First-principles data

Formula; Symmetry; Functional; Result
Ti2CrMn; Fm-3m; r²SCAN; "cell volume 226.1 Å³; number of formula units Z 4"
HgO2; Pa-3; r2SCAN+D4; "cell volume 163.8 Å³; number of atoms in the cell 12; volume per atom 13.65 Å³"
Li3AgI4; Fmm2; MACE-MPA-0 (machine-learned potential); "volume of the conventional unit cell (Z = 4) 1108 Å³; volume per atom 34.64 Å³"
EuIn4; C2/m; GGA-PBEsol; "unit cell volume 527.2 Å³; number of atoms in the cell 20"
HfTaCu; P4/mmm; r2SCAN+rVV10; "volume of the conventional unit cell 103.0 Å³; number of atoms in the cell 6"
Ni2FeGa; P4/mmm; r²SCAN; "unit cell volume (4 atoms) 46.64 Å³; volume per atom 11.66 Å³"
GdB3O6; P21; r²SCAN; unit-cell volume (Z = 2) 170.0 Å³
Mn2FeNi; Pmm2; LDA; "unit cell volume 39.51 Å³; number of formula units Z 1"
KCuFeSe2; I-4m2; r²SCAN; volume of the conventional unit cell (10 atoms) 222.9 Å³
Cs2NaSbClF5; I4mm; HSE06; unit-cell volume (20 atoms) 431.0 Å³
HfNbV4; F-43m; PET-OMat-S (machine-learned potential); "unit cell volume 377.8 Å³; number of atoms in the cell 24"
TiPt3S3Se5; Pm; rev-vdW-DF2; "unit-cell volume 249.8 Å³; number of atoms in the cell 12"
SrPt2CuGa; I-4m2; SevenNet-0 (machine-learned potential); volume of the conventional unit cell (10 atoms) 197.5 Å³
Ti4Ni2As3; Amm2; r²SCAN; "unit cell volume 258.7 Å³; number of atoms in the cell 18"
Sc3Bi2Sb; Immm; r2SCAN+rVV10; unit cell volume (Z = 2) 314.6 Å³
ZrCu5Sb; P4/mmm; GGA-PBEsol; volume of the unit cell (7 atoms) 110.5 Å³